Calculated properties

Formula & Space group & Functional & Total magnetization from a noncollinear calculation [μB per formula unit] \\
\hline
Fe$_2$GeO$_5$ & No. 55 & r²SCAN+U, by a search for non-collinear orders & 0.00 \\